Simulation summary

Y3CO (Fddd) by DFT-r2SCAN => net moment per formula unit 0.00 μB
PdCo2Pt5Ni2 (P2/m) by DFT-r2SCAN (remark: another spin order may be lower) => net moment per formula unit 7.98 μB
triclinic Cu3P2O8 (P-1) by DFT-r2SCAN => net moment per formula unit 0.00 μB
trigonal Bi9Y12CsTe6 (P-31m) by r2SCAN+rVV10 => net moment per formula unit 0.00 μB
hexagonal Ir2SnPbO6 (P63/m) by DFT-HSE06 => net moment per formula unit 0.00 μB
trigonal RuTiBiO6 (P312) by DFT-r2SCAN => net moment per formula unit 0.00 μB
Ho3ScO6 (Ia-3) by DFT-r2SCAN (remark: 4f moments left out) => net moment per formula unit 0.00 μB
hexagonal BaO2H2 (P63mc) by r2SCAN+rVV10 => net moment per formula unit 0.00 μB
tetragonal Ru2SmSi2 (I4/mmm) by DFT (LDA) (remark: other calculations of this phase find no net moment) => net moment per formula unit 5.69 μB
trigonal Pd2LiH (P-3m1) by DFT-r2SCAN => net moment per formula unit 0.00 μB
orthorhombic GaTmCa2Se5 (Cmc21) by r2SCAN+rVV10 (remark: 4f moments left out) => net moment per formula unit 0.00 μB
monoclinic InCuAgF6 (C2/c) by DFT-r2SCAN => net moment per formula unit 0.00 μB
orthorhombic TcMo4SiB2 (Amm2) by DFT-r2SCAN => net moment per formula unit 0.00 μB
orthorhombic ZrSc2O5 (Pnma) by DFT-HSE06 => net moment per formula unit 0.00 μB
CoPO4 (P21/c) by r2SCAN+U => net moment per formula unit 0.00 μB
hexagonal V26PtN27 (P-6m2) by DFT-r2SCAN => net moment per formula unit 0.00 μB
orthorhombic NaClO4 (Cmcm) by r2SCAN0 => net moment per formula unit 0.00 μB
CF (P63mc) by r2SCAN+rVV10 => net moment per formula unit 0.00 μB
rhombohedral SmNa3Br6 (R3) by DFT-r2SCAN (remark: 4f moments left out) => net moment per formula unit 0.00 μB
Zn2NiO3 (P-3m1) by r2SCAN+U => net moment per formula unit 0.00 μB
CrCoB (Pnma) by DFT-r2SCAN => net moment per formula unit 0.00 μB
β-Ni2P2O7 by DFT (LDA) (remark: other calculations of this phase find no net moment) => net moment per formula unit 4.00 μB
tetragonal Cd4Rb3P2F5 (I4/mmm) by DFT-r2SCAN => net moment per formula unit 0.00 μB
GdCd3 (P63/mmc) by DFT-r2SCAN => net moment per formula unit 0.00 μB